Calculated properties

Task: estimate the DFT-r2SCAN result for Zn$_{12}$Ru$_{3}$Fe (Amm2) (remark: doubtful).
Answer: unit-cell volume 428.8 Å³ and number of formula units Z 2

Q: What does DFT-r2SCAN give for MnPbLi$_{3}$O$_{6}$ (P1)?
A: The unit-cell volume is 115.4 Å³ and the number of atoms in the cell is 11.

Q: What does DFT-r2SCAN give for IrCoFeTi$_{3}$ (I4/mmm)?
A: The unit-cell volume (24 atoms) is 333.5 Å³.

Q: What does DFT-HSE06 give for Y20Zr9N32 (R32)?
A: The unit-cell volume (hexagonal axes) is 2613 Å³ and the number of atoms in the cell is 183.

Task: estimate the DFT-r2SCAN result for Y$_{3}$Si$_{2}$S$_{8}$Br (C2/c).
Answer: unit-cell volume 1240 Å³ and number of atoms in the cell 56

Q: What does PET-MAD-S 1.6 (machine-learned potential) give for In$_{4}$N$_{3}$P (Pm)?
A: The unit-cell volume (Z = 1) is 141.9 Å³.

Q: What does DFT-r2SCAN give for AlW (Cmmm)?
A: The unit-cell volume (Z = 2) is 60.76 Å³.

Q: What does DFT-r2SCAN give for PaPdGa4Sn (No. 139)?
A: The unit-cell volume is 547.4 Å³ and the number of atoms in the cell is 28.